Ag5AsS5 in C2/m / r2SCAN (remark: metallic, and in good metals electrons carry most of the heat) / B/G: 2.80 / longitudinal wave speed c_L: 3.74 km/s / sound velocity v_T (shear mode): 1.84 km/s / average sound velocity: 2.07 km/s / Debye temp.: 229 K / minimum lattice thermal conductivity: 0.57 W/m·K
Ca2CuGe2 in C2/m, No. 12, (010) surface, top layer Ca2CuGe2, then Ca2CuGe2 / r2SCAN / outward relaxation of surface Cu atoms relative to the slab center: -0.25 angstrom / outward relaxation of surface Ge atoms relative to the slab center: -0.01 angstrom / outward relaxation of surface Ca atoms relative to the slab center: 0.00 angstrom
calcium thiogallate in Cccm, No. 66 / r2SCAN / Frohlich constant for electrons: 1.43 / polaronic binding energy of a conduction electron: 51 meV / polaron effective mass m*_p (electron): 0.64 mₑ / effective LO phonon energy ħω_LO: 35 meV
Ca3Cl8Fe in C222, No. 21 / r2SCAN+U+rVV10 shifted to the HSE06 gap / zero-frequency electronic refractive index: 1.69 / high-frequency dielectric constant: 2.85 / index of refraction n for 589 nm light: 1.71 / Δn(λ → ∞): 0.020 / birefringence at 589 nm: 0.022 / V_d: 40
GaNb2Pd8 in Immm, No. 71 / r2SCAN / 4d-projected electron count per Nb site in the occupied bands: 4.0 / centroid of the occupied Nb 4d PDOS (E_F = 0): -3.07 eV / 4d-projected electron count per Pd site in the occupied bands: 9.2 / centroid of the occupied Pd 4d PDOS (E_F = 0): -3.45 eV / 4s-projected electron count per Ga site in the occupied bands: 1.1 / centroid of the occupied Ga 4s PDOS (E_F = 0): -7.40 eV
Al3LaNi in I4mm, No. 107 / r2SCAN / unscreened Drude plasma energy: 4.49 eV / minimum principal-axis bare plasma energy ħω_p,min: 4.24 eV / lowest plasmon energy: 13.89 eV / −Re(ε)/Im(ε) at a wavelength of 633 nm: 0.09 / solar energy absorption of an opaque layer: 42 % / luminous transmittance of a 10 nm thick film: 25 %
F-43m GaP(100) on top of C2/m As2Te3(001) / r2SCAN+rVV10 / separation work: 0.63 J/m² / minimum atom–atom distance between film and substrate: 2.35 angstrom / interface dipole (ID): -0.02 eV
B2F3O3Sb in Cm, No. 8 / r2SCAN+rVV10 / K_0: 66 GPa
Cu2O in Fd-3m / HSE06 / theoretical lowest direct bandgap: 2.65 eV / theoretical E_g^SOC: 2.57 eV; vs measured: Cu2O (cuprite, Pn-3m): band gap = 2.0 eV; Cu2O (phase not stated): band gap = 2.0 eV (direct, approximate value)
NiV5 in Cmmm, No. 65 / HISS / density of states within about 0.2 eV of the Fermi energy: 0.747 states/eV per atom
AsCa3Sb in Pmmn, No. 59 / r2SCAN+rVV10 / K_0: 43 GPa
BaTi(PO4)2 in C2/m, electrons / r2SCAN + spin-orbit coupling / absolute Seebeck coefficient S(T = 900 K) at doping level N = 1e+18 cm⁻³: -792 μV K⁻¹ / absolute Seebeck coefficient S(T = 900 K) at doping level N = 1e+19 cm⁻³: -594 μV K⁻¹ / absolute Seebeck coefficient S(T = 900 K) at doping level N = 1e+20 cm⁻³: -395 μV K⁻¹ / absolute Seebeck coefficient S(T = 900 K) at doping level N = 1e+21 cm⁻³: -193 μV K⁻¹
Ba12Pd5Pt in C2/m, No. 12 / r2SCAN+rVV10 / density of states at the Fermi level with spin-orbit coupling: 0.45 per eV per atom
Y6AgS5 in C2/m / r2SCAN / hyperbolic window width: 0.00 eV / ⟨ε_2^inter⟩ (800–2500 nm): 34
C4H14CoN2O6P2 in C2/c, No. 15 / r2SCAN+rVV10 / average Bader charge of N: -1.17 e / average Bader charge of H: 0.11 e / average Bader charge of Co: 1.40 e / average Bader charge of C: 0.30 e / average Bader charge of P: 3.66 e / average Bader charge of O: -1.52 e
BiF9Mn2 in P-3m1, No. 164 / optB88-vdW / largest atomic spin magnetic moment: 3.673 μB